According to r2SCAN+rVV10, alpha-bismuth monobromide (space group C2/m, monoclinic) has a formation enthalpy of -0.53 eV atom⁻¹.
According to r2SCAN+SOC, YRuGa (space group P-62m, hexagonal) has a formation enthalpy of -0.55 eV atom⁻¹.
According to DFT (PBEsol), cesium lead chloride (space group Cmcm, orthorhombic) has a formation enthalpy of -1.56 eV atom⁻¹.
At the DFT-LDA level, Sb2CrO2S3 (space group I4/mmm, tetragonal) (remark: doubtful: it includes the strain energy of another functional's geometry) shows a formation enthalpy of -0.82 eV atom⁻¹.
At the PET-OMat-S (machine-learned potential) level, chalcopyrite zinc silicon nitride shows a formation enthalpy of -0.83 eV atom⁻¹.
According to r2SCAN meta-GGA, La3TiO4Cl5 (space group Pnma, orthorhombic) has a formation enthalpy of -3.25 eV atom⁻¹.
At the r2SCAN+rVV10 level, lithium tetrabromoaluminate (space group P-42c, tetragonal) shows a formation enthalpy of -1.43 eV atom⁻¹.
According to r2SCAN meta-GGA, Sc2Co3Ge (space group P63/mmc, hexagonal) has a formation enthalpy of -0.47 eV atom⁻¹.